formula, functional, result
"AlxGa1−xN (x = 0.9375)/AlxGa1−xN (x = 0.375) heterostructure, (0001) orientation, at the in-plane lattice constant of Al0.375Ga0.625N", HSE06 with spin–orbit coupling, conduction-band offset (second layer minus the first layer) -0.812 eV; computed Eg(first layer) 5.132 eV; computed Eg(second layer) 4.030 eV
"AlxGa1−xAs (x = 0.125)/Al0.4375Ga0.5625As0.5625P0.4375 heterostructure, (001) orientation, at the in-plane lattice constant of GaAs", HSE06 with spin–orbit coupling, conduction-band offset (second layer minus the first layer) 0.112 eV; valence-band offset (first layer minus the second layer) 0.313 eV; computed Eg(first layer) 1.44 eV; computed Eg(second layer) 1.86 eV